Simulation summary

Calculations on Fe6PtNi in Fm-3m with PBEsol yield an E_f of 0.02 eV per atom.
With r2SCAN, we obtain for C₅NiTi₇ in Cmcm, no. 63 a density of states at the Fermi level of 0.28 per eV per atom.
Calculations on BaMg2LaFe in Imma (C2/m order) with PET-OMat-S (machine-learned potential) yield an E_f of 0.14 eV per atom.
Calculations on CuAl6 in I4/mmm with WC yield a near-Fermi-level density of states (DOS, window half-width ≈ 0.2 eV) of 0.351 states/eV per atom.
Calculations on Sb-site Sn (Sn_Sb) in CdClS₂Sb in Pnma, no. 62 with r²SCAN with HSE06 band edges (remark: further charges may be stable) yield a (1−/1+) charge transition level above the VBM of 0.89 eV and a (1−/1+) charge transition level below the CBM of 1.52 eV.
With r²SCAN-L, we obtain for AgAuBr₂CuI₂ in Aem2, no. 39 (remark: doubtful: it includes the strain energy of another functional's geometry) an E − E(C2 ordering) of 0.762 meV/atom.
With r2SCAN, we obtain for a neutral vacancy on the In sublattice (V_In) in InLaPt in P-62m, no. 189 (at the In-rich extreme) a defect formation energy of 1.80 eV.
With r2SCAN, we obtain for Be₂F₈K₂Yb in R-3m, no. 166 a density of states effective mass for electrons of 0.56 m_e, a NC (300 K) of 1e+19 cm^-3 and an energy spacing of the two uppermost valence bands of 0.00 eV.
Calculations on holes in Ba3Zr2S7 in I4/mmm with HSE06 + spin-orbit coupling yield a Seebeck coefficient (1e+18 cm⁻³ doping, 300 K) of 555 μV/K, a Seebeck coefficient (1e+19 cm⁻³ doping, 300 K) of 358 μV/K, a Seebeck coefficient (1e+20 cm⁻³ doping, 300 K) of 176 μV/K and a Seebeck coefficient (1e+21 cm⁻³ doping, 300 K) of 91 μV/K.
Calculations on interstitial O in Li8Ta2O9 in P-1 with r²SCAN with HSE06 band edges yield a (2−/1−) charge transition level above the VBM of 2.56 eV and a (2−/1−) charge transition level below the CBM of 3.00 eV.
With MACE-MPA-0 (machine-learned potential), we obtain for Au₂CaPt in P4/mmm, no. 123 (remark: without LO-TO splitting) a highest Γ-point phonon frequency of 220 1/cm.
Calculations on MgCuIn in P-62m with r2SCAN yield a ρλ along the worst axis of 14.2 ×10⁻¹⁶ Ω m².
With optB88-vdW, we obtain for Ba6Zn2GaIn3 in Immm a near-Fermi-level density of states (DOS, window half-width ≈ 0.4 eV) of 0.757 states/eV per atom.
With r2SCAN, we obtain for Sr2Sb2O5 in Pnma (at 600 K) a cutoff frequency for 50% of the phonon heat transport of 40 1/cm and a cutoff frequency for 90% of the phonon heat transport of 133 1/cm.
Calculations on Cd₂ZrF₈·6H₂O in C2/c, no. 15 with r²SCAN+rVV10 yield a NN O–H separation of 0.98 Å, a NN H–F separation of 1.63 Å, a NN Zr–F separation of 2.10 Å and a NN Cd–O separation of 2.19 Å.
With r²SCAN+U and HSE06, we obtain for F₅Mn₆O₇ in Cm, no. 8 an elastic modulus c46 of 34.3 GPa.
With HSE06, we obtain for Co₄Fe₅Ni(101) in P4/m, no. 83 (10.3 Å thick layer) a magnetic moment of 2.40 μ_B/atom.
Calculations on Pt₄Sb₃Sr₂Zn in P-4m2, no. 115 with r2SCAN yield a theoretical E_gap of 0.00 eV.
Calculations on CoCrO₆Sb in P4₂nm, no. 102 with r²SCAN+U yield a bulk-to-shear modulus ratio of 2.06, a longitudinal sound velocity of 7.76 km/s, a transverse wave speed cT of 4.21 km/s, a Debye-averaged speed of sound of 4.70 km/s, a Debye temperature TD of 650 K and a glass limit of κ_lat of 1.9 W/m·K.
Calculations on Ni₆Ti₇ in R-3m, no. 166 with PBEsol yield a near-Fermi-level density of states (DOS, window half-width ≈ 0.4 eV) of 1.206 states/eV per atom, an isotropic shear modulus μ (Hill approximation) of 76.58 GPa, a Young's modulus E in the Hill approximation of 199.6 GPa, a C11 of 309.3 GPa, a C12 of 95.78 GPa and a C13 of 116.5 GPa.
With r2SCAN, we obtain for B₃CaGaO₇ in Cmme, no. 67 an average volume per atom of 8.8 Å^3/atom.
Calculations on tungsten sulfide selenide (WSeS) in P-3m1, no. 164 with r²SCAN+rVV10 yield a NN W–S separation of 2.42 Å and a NN W–Se separation of 2.52 Å.
Calculations on Ga₂SSe₂ in Cm, no. 8 (-1.5% isotropic strain within the (100) plane) with r²SCAN+D3(BJ) yield a total energy per atom referenced to zero strain of 4.839 meV/atom and a mean in-plane stress σ∥ (positive = tensile) of -2.377 GPa.
Calculations on C12H28N6NiO6 in P-1 with r²SCAN+rVV10 yield an effective electron mass at 19° to the b* axis of 4.3 m_e and an effective mass mn* for electrons 19° away from [101] of 9.8 m_e.